Calculated properties

Q: What does SevenNet-l3i5+D3(BJ) (machine-learned potential) give for YTaO4 (space group P-4m2)?
A: The unit cell volume (Z = 1) is 68.06 Å³.

Task: estimate the r2SCAN result for Ga2Sr2O5 (space group No. 46).
Answer: conventional cell volume 477.0 Å³ and number of atoms in the cell 36

Q: What does r2SCAN give for LaFeN3 (space group P21/m)?
A: The cell volume V is 131.3 Å³ and the number of atoms in the cell is 10.

Task: estimate the PBEsol result for WMoN (space group Imma).
Answer: unit cell volume (Z = 4) 143.3 Å³ and volume per atom 11.94 Å³

Q: What does r2SCAN give for YLiCs2F6 (space group No. 225)?
A: The unit cell volume (Z = 4) is 681.6 Å³.

Q: What does WC give for Ni4CdSc (space group No. 216)?
A: The volume of the conventional unit cell is 312.2 Å³ and the number of formula units Z is 4.

Task: estimate the MS-PBEl result for MoV2 (space group I41/amd).
Answer: unit cell volume (Z = 4) 171.0 Å³

Task: estimate the PET-OMat-S (machine-learned potential) result for YSc4AlN6 (space group P4mm).
Answer: cell volume (Z = 1) 141.2 Å³